DFT results

formula; symmetry; functional; r2SCAN gap with the coupling [eV]; lab value
Sn(PO₄)F; Pnma; r2SCAN+SOC; 3.79; -
ZnBeSe₂ (zinc beryllium selenide); Pna2₁; r2SCAN+SOC; 3.04; -
Cs₃Rb₃ZnF₈ (cesium rubidium zinc fluoride); R3̄m; r2SCAN+SOC; 4.52; -
actinium oxychloride; P4/nmm; r2SCAN+SOC; 4.82; -
Li₄PoO₄; Cmcm; r2SCAN+SOC; 2.15; -
C₇H₅KO₅S; P1̄; r2SCAN+SOC; 3.87; -
germanium telluride; Pmmn; r2SCAN+SOC; 0.20; GeTe (amorphous): optical gap = 0.5 eV (300 K, photon energy where absorption coefficient is 100 cm-1, optical absorption)
K₅HBr₄; I4/mmm; r2SCAN+SOC; 3.82; -
Fr₂KLuI₆ (francium potassium lutetium iodide); Fm3̄m; r2SCAN+SOC; 3.72; -
Pb₂MgSnCl₈ (lead magnesium tin chloride); P2/m; r2SCAN+SOC; 2.75; -
Rb2S2O3·H2O; C2/m; r2SCAN+SOC; 4.01; -
Rb3NaCu2P2; Pm; r2SCAN+SOC; 1.16; -
C20H12Cl2HgN2; P2/c; r2SCAN+SOC; 2.26; -
CuGaI₄ (copper gallium iodide); I4̄; r2SCAN+SOC; 1.75; -
ordered Ca₃BiAs₀.₅P₀.₅; P2₁/c; r2SCAN+SOC; 1.06; -
Cs3Ca2At2Br5; I4/mmm; r2SCAN+SOC; 3.57; -
C₆H₆ClN₃O₂; Pc; r2SCAN+SOC; 3.32; -
Fr₂Li₂HfTe₄ (francium lithium hafnium telluride); C222; r2SCAN+SOC; 2.19; -
SrPtCl₆ (strontium platinum chloride); R3̄m; r2SCAN+SOC; 1.75; -
Na-Hg-Bi compound Na₄HgBi₂; R3̄m; r2SCAN+SOC; 0.00; -
ordered AgGaTe₀.₅S₁.₅; C2; r2SCAN+SOC; 1.30; -
K2Be3SiAs4; C222; r2SCAN+SOC; 1.13; -
C₁₄H₁₈F₆N₂O₂; P1̄; r2SCAN+SOC; 4.59; -
InSnTe3; P-31m; r2SCAN+SOC; 0.41; -
BaAlGeH; P3m1; r2SCAN+SOC; 0.96; -
BaSrMg2F8; I-4; r2SCAN+SOC; 7.50; -
Rb₂Pb₂TeO₆; C2/m; r2SCAN+SOC; 1.76; -
ordered Cs₀.₅Rb₀.₅BeAs; Cm; r2SCAN+SOC; 1.94; -
Ra₂PtH₆ (radium platinum hydride); Cmce; r2SCAN+SOC; 2.28; -
C₁₃H₁₂ClNO₂; P1̄; r2SCAN+SOC; 3.08; -
Ca2NF; R-3m; r2SCAN+SOC; 2.47; -
BaZr(IO₃)₆; P1̄; r2SCAN+SOC; 3.80; -